Simulation summary

tetragonal LiO$_2$Sc (space group I4$_1$/amd) by r2SCAN → cell volume 161.8 Å³, number of formula units Z 4, volume per atom 10.11 Å³
cubic La$_2$NiRh (space group Fm$\bar{3}$m) by r2SCAN → conventional cell volume (16 atoms) 360.2 Å³
tetragonal As$_4$GeMg$_2$Sn (space group I$\bar{4}$) by PBEsol → unit cell volume (16 atoms) 416.8 Å³
Ga6NSb3As2 (space group Pm) by r2SCAN → unit cell volume (Z = 1) 283.4 Å³
K2SbAs3Te2 (space group P-1) by r²SCAN+rVV10 → unit-cell volume 521.4 Å³, number of atoms in the cell 16
triclinic O$_2$Sc (space group P$\bar{1}$) by r2SCAN → unit cell volume (Z = 3) 98.48 Å³, volume per atom 10.94 Å³
monoclinic CuNbO$_3$ (space group C2/m) by r2SCAN → unit-cell volume (40 atoms) 551.2 Å³
orthorhombic Al$_3$PSb$_2$ (space group Imm2) by PET-OMAD-S+D3(BJ) (machine-learned potential) → conventional cell volume (12 atoms) 300.6 Å³
TiWInC (space group P63mc) by LAK → unit-cell volume (8 atoms) 120.7 Å³
rhombohedral I$_{12}$La$_6$NaOs (space group R$\bar{3}$) by HSE06 → volume of the conventional unit cell (hexagonal axes) 2627 Å³, number of formula units Z 3
TiHfSb (space group I4/mmm) by HSE03 → unit cell volume (12 atoms) 247.6 Å³
triclinic N$_2$O$_{11}$Zr$_7$ (space group P1) by HSE06 → cell volume (Z = 2) 464.8 Å³
tetragonal AsCu$_2$PSi$_2$Zr$_2$ (space group P4mm) by HISS+SOC → conventional cell volume 124.3 Å³, number of formula units Z 1
tetragonal AuHgRe$_2$Ti$_3$ (space group P4/mmm) by r2SCAN → unit cell volume (14 atoms) 228.3 Å³
LuHfO3F (space group P21) by HSE06 → unit-cell volume 147.5 Å³, number of formula units Z 2, volume per atom 12.29 Å³
monoclinic As$_3$Be$_2$PSi$_2$ (space group C2) by r2SCAN → conventional cell volume 293.9 Å³, number of formula units Z 2